With DFT-r2SCAN, we obtain for a neutral niobium vacancy (V_{Nb}) in columbite Nb2CuO6 (Nb-rich conditions) an unrelaxed formation energy E_f of 17.94 eV.
With DFT-r2SCAN, we obtain for a neutral nickel vacancy (V_{Ni}) in Al3Ni5 (Cmmm) (4h site at (0.28, 0, 0.5), Ni-rich conditions) an unrelaxed formation energy E_f of 1.73 eV and a total magnetic moment change ΔM of 0.0 μ_B.
With r2SCAN+rVV10, we obtain for a neutral selenium vacancy (V_{Se}) in 3R-TaSe2 (3a site (0, 0, 0.42), Se-rich conditions) an unrelaxed formation energy E_f of 3.54 eV and a total magnetic moment change ΔM of 2 μ_B.
Calculations on a neutral nickel vacancy (V_{Ni}) in NiTmC2 (Amm2) (Ni-rich conditions) with DFT-r2SCAN yield an unrelaxed formation energy E_f of 2.20 eV and a change in total magnetic moment excluding 4f moments of 0.0 μ_B.